Calculated properties

Formula & Functional & Lowest optical phonon at the zone centre (negative if imaginary) [cm⁻¹] \\
\hline
Nowotny–Juza CdLiN & PET-OMAD-S (machine-learned potential) & 294.8 \\